| Compound | Symmetry | Case | Theory | Longest distance from Sc to its first shell of neighbours [Å] | Strain normal to the (001) plane [%] |
|---|---|---|---|---|---|
| Cu2HfPdSc2Zn3 | Amm2 | (001) biaxial strain, ε = +0.75% | r²SCAN | 3.426 | -1.041 |